Computed values

formula & symmetry & system & theory & result \\
\hline
tetragonal ordered In₀.₇₅Al₀.₂₅Sb & No. 121 & T/K = 300 & r2SCAN+rVV10 & phonon thermal conductivity along the a axis 12 W/(m·K); lattice thermal conductivity along [010] 12 W/(m·K); lattice thermal conductivity κl in the c direction 10 W/(m·K) \\
triclinic ordered GeSe₀.₈₇₅S₀.₁₂₅ & No. 2 & T/K = 600 & r2SCAN+rVV10 & phonon thermal conductivity along the a axis 2.8 W/(m·K); lattice thermal conductivity along [010] 2.8 W/(m·K); lattice thermal conductivity κl in the c direction 1.0 W/(m·K) \\
rhombohedral Sc₂GeBr₂ & No. 166 & T/K = 300 & r2SCAN+rVV10 & κL 6.3 W/(m·K); isotope-pure lattice thermal conductivity (LTC) 6.4 W/(m·K); κL at 100 nm grain size 4.4 W/(m·K); thermal diffusivity α (lattice only) 4.0 mm²/s; volumetric heat capacity at constant volume 1.59 MJ/(m³ K); heat-capacity-weighted anharmonic linewidth-to-frequency ratio in percent 1.3 \\
monoclinic Cu₂ZnSiTe₃S & No. 8 & T/K = 300 & DFT-r2SCAN & κL 6.0 W/(m·K); isotope-pure lattice thermal conductivity (LTC) 6.1 W/(m·K); κL at 100 nm grain size 2.8 W/(m·K); thermal diffusivity α (lattice only) 3.8 mm²/s; volumetric heat capacity at constant volume 1.60 MJ/(m³ K); heat-capacity-weighted anharmonic linewidth-to-frequency ratio in percent 1.7 \\
Li8SiO6 & P63cm & at 600 K & DFT-r2SCAN & phonon thermal conductivity along the a axis 4.5 W/(m·K); lattice thermal conductivity along [010] 4.5 W/(m·K); lattice thermal conductivity κl in the c direction 4.0 W/(m·K) \\
tetragonal InAsO₄ & No. 141 & T/K = 300 & DFT-r2SCAN & κL 6.2 W/(m·K); isotope-pure lattice thermal conductivity (LTC) 6.2 W/(m·K); κL at 100 nm grain size 4.7 W/(m·K); thermal diffusivity α (lattice only) 2.5 mm²/s; volumetric heat capacity at constant volume 2.54 MJ/(m³ K); heat-capacity-weighted anharmonic linewidth-to-frequency ratio in percent 2.5 \\
hexagonal MoBr₃ & No. 193 & T/K = 300 & r2SCAN+U+rVV10 & κL 5.1 W/(m·K); isotope-pure lattice thermal conductivity (LTC) 5.4 W/(m·K); κL at 100 nm grain size 3.7 W/(m·K); thermal diffusivity α (lattice only) 3.9 mm²/s; volumetric heat capacity at constant volume 1.33 MJ/(m³ K); heat-capacity-weighted anharmonic linewidth-to-frequency ratio in percent 1.2 \\
α-ThCl₄ & - & T/K = 300 & r2SCAN+rVV10 & κL 2.0 W/(m·K); isotope-pure lattice thermal conductivity (LTC) 2.0 W/(m·K); κL at 100 nm grain size 1.3 W/(m·K); thermal diffusivity α (lattice only) 1.3 mm²/s; volumetric heat capacity at constant volume 1.48 MJ/(m³ K); heat-capacity-weighted anharmonic linewidth-to-frequency ratio in percent 2.8 \\